At the r²SCAN level, BaGe2F6 (C2/c) shows a mean atomic volume of 16.6 A^3/atom.
According to r²SCAN, CaCsP3O9 (Pnma) (at 300 K) has a volumetric heat capacity at constant volume of 1.59 MJ/(m³ K).